DFT results

Ba2SSe (space group P4/mmm)
functional: MS2
unit cell volume: 138.3 Å³
number of formula units Z: 1
volume per atom: 34.57 Å³

InZnLaCa (space group F-43m)
functional: sX-LDA
unit cell volume: 442.7 Å³
number of atoms in the cell: 16

NbTaP2 (space group C2)
functional: DFT-PBE
unit cell volume (24 atoms): 382.2 Å³

Ni2Ta (space group Fd-3m)
functional: DFT (LDA)
unit cell volume (24 atoms): 292.3 Å³

LuLiTe2 (space group P-3m1)
functional: DFT (r2SCAN)
unit cell volume: 111.0 Å³
number of atoms in the cell: 4

Zn4MgS5 (space group Cmc21)
functional: DFT (r2SCAN)
unit cell volume (40 atoms): 807.2 Å³

LaRh2AsP (space group P4/nmm)
functional: DFT (r2SCAN)
unit cell volume (Z = 2): 178.1 Å³

half-Heusler FeVSb
functional: DFT (LDA)
unit cell volume (Z = 4): 184.8 Å³

ZnAuNiSr (space group R3m)
functional: DFT (LDA)
unit cell volume (hexagonal axes): 242.9 Å³
number of atoms in the cell: 12
volume per atom: 20.25 Å³

matlockite (PbFCl) (space group P4/nmm)
functional: DFT (r2SCAN)
unit cell volume: 122.5 Å³
number of formula units Z: 2

Ge2O4HCl (space group P1)
functional: r2SCAN+D4
unit cell volume: 137.7 Å³
number of atoms in the cell: 8

PdIr4Nb5 (space group P4/mmm)
functional: DFT (r2SCAN)
unit cell volume: 159.4 Å³
number of formula units Z: 1
volume per atom: 15.94 Å³

GaIn4AsSb4 (space group I-4m2)
functional: DFT (r2SCAN)
unit cell volume (20 atoms): 651.2 Å³
volume per atom: 32.56 Å³

SnGeCSi9 (space group Cm)
functional: DFT (r2SCAN)
unit cell volume (Z = 2): 468.9 Å³

SrPd2ZnAl (space group I-4m2)
functional: DFT (r2SCAN)
unit cell volume (10 atoms): 200.1 Å³

Sr5O4Se (space group C2/m)
functional: DFT-PBEsol
unit cell volume (Z = 2): 398.4 Å³
volume per atom: 19.92 Å³

B2 NiAl (space group Pm-3m)
functional: PET-MAD-S 1.6 (machine-learned potential)
unit cell volume (Z = 1): 23.47 Å³

Al5In3Sb7As (space group R3m)
functional: DFT (r2SCAN)
unit cell volume (hexagonal axes): 1474 Å³
number of formula units Z: 3

Ir5Ag3S9 (space group P-31m)
functional: hybrid DFT (HSE06)
unit cell volume: 642.9 Å³
number of formula units Z: 2

NiTaAs (space group P63/mmc)
functional: DFT (r2SCAN)
unit cell volume (6 atoms): 86.58 Å³

cubic disodium sulfide
functional: DFT-PBE
unit cell volume: 287.8 Å³
number of formula units Z: 4

rock-salt gallium(II) telluride
functional: DFT (r2SCAN)
unit cell volume: 201.6 Å³
number of formula units Z: 4

Rb4NaNBr2 (space group R-3m)
functional: MACE-MPA-0 (machine-learned potential)
remark: doubtful: it relaxed to a cell whose proportions differ from the given one's by over 8%
unit cell volume (hexagonal axes): 898.1 Å³
number of formula units Z: 3

V7In8MnO32 (space group Fmm2)
functional: DFT (r2SCAN)
unit cell volume: 2594 Å³
number of atoms in the cell: 192

hcp Pt (space group P63/mmc)
functional: PET-OMAD-S (machine-learned potential)
unit cell volume: 30.21 Å³
number of atoms in the cell: 2

GaAlCr5Mo (space group Pmm2)
functional: DFT (r2SCAN)
unit cell volume (8 atoms): 99.20 Å³
volume per atom: 12.40 Å³

BaSc2S4O12 (space group P-1)
functional: r2SCANh
unit cell volume: 282.1 Å³
number of atoms in the cell: 19

Al3InAsSb3 (space group R3m)
functional: CAM-B3LYP+SOC
unit cell volume (hexagonal axes): 691.8 Å³
number of atoms in the cell: 24

BSe (space group R3m)
functional: HSE06+D3
unit cell volume (hexagonal axes, 12 atoms): 185.4 Å³
volume per atom: 15.45 Å³

NaLaNiMoO6 (space group R3)
functional: r2SCAN+U
unit cell volume (hexagonal axes, Z = 3): 353.4 Å³

LaFeAl2O6 (space group Fm-3m)
functional: SevenNet-l3i5 (machine-learned potential)
remark: not the ground state
unit cell volume (Z = 4): 416.9 Å³

TaNbGe (space group I4/mmm)
functional: DFT-PBEsol
unit cell volume: 203.6 Å³
number of formula units Z: 4
volume per atom: 16.97 Å³